Simulation summary

Calculations on CrBF4Cl [C2/m] with r2SCAN+U+rVV10 yield a field gradient Vzz (Cr) of -4.49 ×10²¹ V/m², a field gradient's asymmetry (Cr) of 0.39, a quadrupole coupling size (Cr) of 16.3 MHz, a highest NQR line (Cr) of 8.34 MHz, a field gradient Vzz (B) of -0.67 ×10²¹ V/m² and a field gradient's asymmetry (B) of 0.91.

With hybrid DFT (HSE06), we obtain for Si on Hf's site next to Si on Hf's site in monoclinic HfO2 [P21/c] a binding energy (positive if they attract) (Si_Hf(0) + Si_Hf(+1) → Si_Hf–Si_Hf(+1)) of 0.91 eV, a binding energy (positive if they attract) (Si_Hf(0) + Si_Hf(0) → Si_Hf–Si_Hf(0)) of 0.69 eV and a binding energy (positive if they attract) (Si_Hf(-1) + Si_Hf(-1) → Si_Hf–Si_Hf(-2)) of 0.49 eV.